compound	space group	method	remark	result
In2Ga4ScAlO12	P1	MACE-MPA-0 (machine-learned potential)	doubtful: it relaxed to a cell whose proportions differ from the given one's by over 8%	cell volume (20 atoms) 237.8 Å³
ZrVSi2	Pmmm	LDA	-	unit cell volume 58.70 Å³; number of formula units Z 1
Na2Be3H8	C2	r2SCAN	-	unit cell volume (Z = 2) 281.3 Å³
ferroelectric NaNO2	-	MACE-MPA-0 (machine-learned potential)	-	conventional cell volume 112.3 Å³; number of formula units Z 2; volume per atom 14.04 Å³
LaHfO	P3	r2SCAN	-	unit cell volume 1389 Å³; number of formula units Z 24
Au3Cu	Pm-3m	WC	-	unit cell volume 64.26 Å³; number of formula units Z 1
MoSTe	R3m	PET-OMAD-S+D3(BJ) (machine-learned potential)	-	volume of the unit cell (hexagonal axes, 9 atoms) 172.6 Å³
MgLa2Zn3	P4/mmm	PET-OMat-S (machine-learned potential)	doubtful: it relaxed to a cell whose proportions differ from the given one's by over 8%	unit cell volume 145.2 Å³; number of formula units Z 1; volume per atom 24.19 Å³
BiGaN2	P4/mmm	PET-MAD-S 1.6 (machine-learned potential)	-	unit-cell volume 54.33 Å³; number of formula units Z 1; volume per atom 13.58 Å³
Co6BGe2	P-62m	PBEsol	-	volume of the unit cell (9 atoms) 94.04 Å³
Ta2C	P-31m	PET-MAD-S 1.6 (machine-learned potential)	-	volume of the unit cell (9 atoms) 123.4 Å³; volume per atom 13.71 Å³
Ti4MoCu3	P4mm	rMS-RPBEl	-	volume of the conventional unit cell (Z = 1) 117.8 Å³